Simulation summary

Compound, Symmetry, Functional, Remark, Magnetic moment [μB per formula unit]
cesium cerium bromide (Cs2CeBr6), #162, r2SCAN+rVV10, -, 0.00
GeSi2Se6, #15, r2SCAN+rVV10, -, 0.00
Pt-Rh-Co compound PtRhCo2, #166, PBEsol, another spin order may be lower, 4.66
cesium cobalt tin fluoride (Cs2Co3SnF12), #166, r2SCAN, another spin order may be lower, 3.01
cubic Laves phase LaRu2, -, r2SCAN+D3, -, 0.30
ZrBH, R-3m, PBEsol, -, 0.00
cobalt nickel germanide (Co7NiGe4), #12, HSE03, another spin order may be lower, 10.41
InVS2Se2, #156, r2SCAN+rVV10, another spin order may be lower, 0.91
lithium nickel carbide (LiNi3C), #221, PBE, -, 0.61
RbKAuAs, Pmmn, r2SCAN+rVV10, -, 0.00
Fe-Co compound Fe7Co, #65, PBE, -, 17.71
Cs4HgGa12Sb6P4, #217, r2SCAN, -, 0.00
Ca3Sc(BO3)3, #148, r2SCAN, -, 0.00
Sc12Fe6In, Im-3, r2SCAN, -, 8.20
barium palladium germanide (BaPdGe3), #107, r2SCAN, -, 0.00
samarium iron aluminum sulfide (Sm3FeAlS7), #173, r2SCAN, 4f moments left out, 0.00
Hf2Mn17, P1, r2SCAN, -, 0.00
gallium aluminum arsenide (GaAlAs2), #186, HSE06, -, 0.00
Sc3TiGeAs3, #221, r2SCAN+rVV10, -, 0.00
spinel ZFO, -, r2SCAN, -, 0.00
Mn-Co-Ni compound Mn2Co5Ni, #123, PBEsol, doubtful; another spin order may be lower, 4.63
sodium magnesium cobalt hydride (NaMgCoH6), #216, PBEsol, -, 0.00
KAlMo2O8, P-3m1, r2SCAN, -, 0.00
Ba2Mn2OSe2F2, I4/mmm, r2SCAN, -, 0.00